{"formula": "S8 Sn1 V1 W2", "sg": "No. 44", "case": "(010) in-plane biaxial strain of -0.75%", "xc": "r2SCAN+rVV10", "net moment [μB/atom]": 0.1}
{"formula": "La4Ni2Ru", "sg": "I-42d", "xc": "DFT-r2SCAN", "plasma frequency [eV]": 1.43, "rms Fermi velocity [×10⁵ m/s]": 2.92, "resistivity times mean free path [×10⁻¹⁶ Ω m²]": 82.4, "lowest plasma frequency [eV]": 1.36, "highest plasma frequency [eV]": 1.56, "resistivity times mean free path along best axis [×10⁻¹⁶ Ω m²]": 69.8}
{"formula": "Co3 In1 Zr3", "sg": "No. 63", "xc": "PBEsol with the coupling to phonons", "Sommerfeld coefficient γ [mJ/(mol K²)]": 17.51}
{"formula": "Al1 As3 Pt7 Sr2", "sg": "No. 119", "xc": "DFT-r2SCAN", "width of hyperbolic range [eV]": 0.00, "mean interband ε2 from 800 to 2500 nm": 37}
{"formula": "O7 Pb1 Si2 Zr1", "sg": "No. 5", "case": "same cell size and shape as CaZrSi2O7", "xc": "DFT-r2SCAN", "remark": "doubtful", "hole mass (harmonic mean over directions) [m_e]": 1.776}
{"formula": "Co2 Ge1 La1 P1", "sg": "No. 107", "xc": "DFT-r2SCAN", "unscreened plasma energy of free electrons [eV]": 4.00, "least unscreened plasma energy over polarisations [eV]": 3.56, "lowest plasmon [eV]": 15.77, "sunlight absorbed by an opaque piece [%]": 51, "daylight through a 10 nm film [%]": 35, "width of hyperbolic range [eV]": 0.00}
{"formula": "Cs2KCu3P2", "sg": "R-3m", "xc": "r2SCAN+rVV10", "mean electron mass [m_e]": 0.71}
{"formula": "Pnna GeAsSe(001) on Ia-3 Tm2O3(110)", "xc": "r2SCAN+rVV10", "work of separation [J/m²]": 0.433, "shortest distance across [Å]": 2.82, "interface dipole [eV]": 0.345}